DFT (PBEsol) run on PtNi4Al5 (space group P4/mmm) finished: conventional cell volume = 122.5 Å³, number of atoms in the cell = 10
r2SCAN meta-GGA run on barium holmium niobate (Ba2HoNbO6) (space group No. 225) finished: conventional cell volume (Z = 4) = 603.1 Å³